Calculated properties

1. Cs₂CN₂HCl [Pnma]: r2SCAN meta-GGA total spin moment 0.00 μB per formula unit
2. CaLa₂Ni₉ [R3̄m]: r2SCAN meta-GGA magnetic moment 1.81 μB/formula unit
3. Li₂Fe₅S₈ [C2]: r2SCAN meta-GGA magnetic moment per formula unit 4.00 μB
4. Ti₅MnIr₆ [P2/m]: r2SCAN meta-GGA (remark: not the ground state) total spin moment 3.95 μB/formula unit